Compound & Symmetry & Functional & Result \\
\hline
InSbSe2 & #166 & r2SCAN+rVV10 & unit-cell volume (hexagonal axes) 319.8 Å³; number of formula units Z 3; volume per atom 26.65 Å³ \\
PaOI2 & #160 & r2SCAN+rVV10 & unit-cell volume (hexagonal axes) 325.3 Å³; number of atoms in the cell 12 \\
V2Ni4Al3Ga3 & #139 & DFT-r2SCAN & unit-cell volume 300.0 Å³; number of formula units Z 2 \\
ZnHg3Se4 & #8 & DFT-HSE06 & unit-cell volume 444.5 Å³; number of atoms in the cell 16 \\
formonitrile & #44 & optB86b-vdW & unit-cell volume (Z = 2) 77.94 Å³ \\
Zr2Se3 & C2/m & DFT-r2SCAN & unit-cell volume (20 atoms) 465.0 Å³ \\
Fe3Pt12Al & P4/mmm & EAM (force field) & unit-cell volume 227.0 Å³; number of formula units Z 1 \\
FePd5 & #155 & DFT-r2SCAN & unit-cell volume (hexagonal axes) 263.0 Å³; number of atoms in the cell 18 \\
elemental cerium & #63 & PET-OMat-S (machine-learned potential) & unit-cell volume (4 atoms) 104.9 Å³ \\
KBaMnO4 & #62 & r2SCAN+U & unit-cell volume (Z = 4) 464.2 Å³ \\
In3GaAs2Sb2 & #160 & PET-OMat-S (machine-learned potential) & unit-cell volume (hexagonal axes, 24 atoms) 755.0 Å³; volume per atom 31.46 Å³ \\
PmAu5Zn & #129 & DFT-r2SCAN & unit-cell volume 266.7 Å³; number of atoms in the cell 14 \\